With rev-vdW-DF2, we obtain for monoclinic PbSbF$_5$ (#9) a mean distance from the Pb site to its 3 nearest neighbours of 2.516 Å.